Within r2SCAN, SrLaCu2O5 [P4/mmm] is found to have a T_N of 221 K, a magnetic ordering temperature in the mean-field approximation of 439 K, a Weiss temperature θ_W of -209 K, a spin-wave bandwidth of 432 meV, a max. magnon speed of 48 km s⁻¹ and a minimum magnon velocity v_min of 34 km s⁻¹.
Ti4WPd3 [P4/mmm] was studied in r2SCAN, where its T_N equals 149 K, its magnetic ordering temperature in the mean-field approximation equals 262 K, its Weiss temperature θ_W equals 201 K and its spin-wave bandwidth equals 305 meV.